Compound & Space group & Functional & Result & observed \\
\hline
tetragonal Co1 Rh4 Y5 & P4/mmm & r2SCAN & E_hull 17 meV/atom; atomization energy per atom 5.43 eV per atom; density of states at the Fermi level 0.37 per eV per atom; Sommerfeld constant without mass enhancement 8.7 mJ/(mol K²); crystal density 7.64 g/cm³ & - \\
monoclinic Pt1 S1 Sc4 Se2 & P2/m & r2SCAN & E_hull 74 meV/atom; atomization energy per atom 5.45 eV per atom; density of states at the Fermi level 0.56 per eV per atom; Sommerfeld constant without mass enhancement 10.56 mJ/(mol K²); crystal density 5.87 g/cm³; heat of formation with spin-orbit effects included -1.724 eV per atom & - \\
orthorhombic Ca1 In6 Mg6 & Immm & r2SCAN & E_hull 34 meV/atom; atomization energy per atom 2.26 eV per atom; density of states at the Fermi level 0.31 per eV per atom; Sommerfeld constant without mass enhancement 9.4 mJ/(mol K²); crystal density 4.64 g/cm³ & - \\
Ba2CaBiO5 & Cmc21 & r2SCAN & E_hull 113 meV/atom; atomization energy per atom 4.86 eV per atom; density of states at the Fermi level 0.10 per eV per atom; Sommerfeld constant without mass enhancement 2.16 mJ/(mol K²); crystal density 6.38 g/cm³; heat of formation with spin-orbit effects included -2.295 eV per atom & - \\
Gd3Co & Pnma & r2SCAN & E_hull 26 meV/atom; atomization energy per atom 4.21 eV per atom; density of states at the Fermi level 0.72 per eV per atom; Sommerfeld constant without mass enhancement 6.80 mJ/(mol K²); crystal density 8.24 g/cm³ & density 8.29 g/cm³ (Fe3C type, single crystal, X-ray density, single-crystal X-ray diffraction) \\
cubic Ga6 Mg22 Sr1 & Fm-3m & r2SCAN & E_hull 51 meV/atom; atomization energy per atom 2.03 eV per atom; density of states at the Fermi level 0.31 per eV per atom; Sommerfeld constant without mass enhancement 21.5 mJ/(mol K²); crystal density 2.64 g/cm³ & - \\
triclinic Mg1 Si1 & P-1 & r2SCAN & E_hull 148 meV/atom; atomization energy per atom 3.19 eV per atom; density of states at the Fermi level 0.24 per eV per atom; Sommerfeld constant without mass enhancement 1.14 mJ/(mol K²); crystal density 2.32 g/cm³ & - \\
hexagonal As3 La2 Pd6 & P-62m & r2SCAN & E_hull 10 meV/atom; atomization energy per atom 4.65 eV per atom; density of states at the Fermi level 0.33 per eV per atom; Sommerfeld constant without mass enhancement 8.6 mJ/(mol K²); crystal density 8.91 g/cm³ & - \\
monoclinic As1 La4 Pt1 Te2 & P2/m & r2SCAN+rVV10 & E_hull 54 meV/atom; atomization energy per atom 5.56 eV per atom; density of states at the Fermi level 0.75 per eV per atom; Sommerfeld constant without mass enhancement 14.08 mJ/(mol K²); crystal density 7.17 g/cm³; heat of formation with spin-orbit effects included -1.664 eV per atom & - \\
tetragonal Co1 Pt9 Ti2 & P4/mmm & r2SCAN & E_hull 0.0 meV/atom; atomization energy per atom 6.12 eV per atom; density of states at the Fermi level 0.57 per eV per atom; Sommerfeld constant without mass enhancement 16.1 mJ/(mol K²); crystal density 17.77 g/cm³; heat of formation with spin-orbit effects included -0.660 eV per atom & - \\
Nb4SiC3 MAX phase & - & r2SCAN & E_hull 57 meV/atom; atomization energy per atom 7.27 eV per atom; density of states at the Fermi level 0.45 per eV per atom; Sommerfeld constant without mass enhancement 8.48 mJ/(mol K²); crystal density 7.19 g/cm³ & - \\
hexagonal Hf1 P1 Sb1 Zr1 & P6_3mc & r2SCAN & E_hull 0.0 meV/atom; atomization energy per atom 5.69 eV per atom; density of states at the Fermi level 0.23 per eV per atom; Sommerfeld constant without mass enhancement 2.16 mJ/(mol K²); crystal density 8.38 g/cm³; heat of formation with spin-orbit effects included -1.200 eV per atom & - \\